Task: estimate the r2SCAN result for MgIr2Sn (Fm-3m).
Answer: unit cell volume 251.0 Å³ and number of formula units Z 4

Q: What does PBE0 give for Al3InNP3 (Cm)?
A: The volume of the unit cell is 300.2 Å³ and the number of atoms in the cell is 16.

Q: What does r2SCAN give for CeMgNi3Cu (R3m)?
A: The conventional cell volume (hexagonal axes, Z = 3) is 259.7 Å³.

Q: What does MACE-MPA-0 (machine-learned potential) give for HgMg3S3Se (P3m1)?
A: The unit-cell volume is 201.8 Å³ and the number of formula units Z is 1.

Q: What does MACE-MPA-0 (machine-learned potential) give for Mo3Pt3Co2 (Pmm2)?
A: The unit cell volume is 115.4 Å³ and the number of atoms in the cell is 8.

Q: What does r²SCAN+D3(BJ) give for C10H10Cl4N2Zn (P2_1/c)?
A: The cell volume (Z = 4) is 1317 Å³.

Q: What does r2SCAN give for MoMn2Al (P4/mmm) (remark: doubtful)?
A: The volume of the unit cell is 58.34 Å³ and the number of formula units Z is 1.

Task: estimate the rev-vdW-DF2 result for NbSn2S3Se3 (P3m1).
Answer: unit cell volume (9 atoms) 212.1 Å³

Task: estimate the r2SCAN result for CaMn5P3 (Cmcm).
Answer: volume of the unit cell (36 atoms) 549.4 Å³

Q: What does r2SCAN give for Mo4V5CrCo2 (C2/m)?
A: The unit cell volume (24 atoms) is 319.6 Å³ and the volume per atom is 13.31 Å³.

Q: What does PET-OMAD-S (machine-learned potential) give for TaSi (Pnma)?
A: The unit cell volume is 120.3 Å³, the number of atoms in the cell is 8 and the volume per atom is 15.04 Å³.

Q: What does PBE give for W3CrO12 (R-3)?
A: The unit cell volume (hexagonal axes, Z = 3) is 620.3 Å³ and the volume per atom is 12.92 Å³.